Simulation summary

[r2SCAN+rVV10 with HSE06 band edges] Fm-3m Cu(100) on Fm-3m CaO(100) (remark: this method failed a lab check: a barrier's change between two metals on one substrate): barrier height ΦBn = 2.49 eV, barrier height ΦBp = 2.82 eV